DFT results

- Nb₄Ni₅Sn₅ [No. 82]: r2SCAN unit cell volume 521.1 Å³, number of formula units Z 2, volume per atom 18.61 Å³
- Sn₃Ge₂Si [No. 156]: r2SCAN unit cell volume (Z = 1) 169.5 Å³
- K₂CdCl₃F [No. 71]: r2SCAN+rVV10 unit cell volume 355.6 Å³, number of atoms in the cell 14, volume per atom 25.40 Å³
- V₃MoN₄ [No. 187]: r2SCAN unit cell volume 71.14 Å³, number of atoms in the cell 8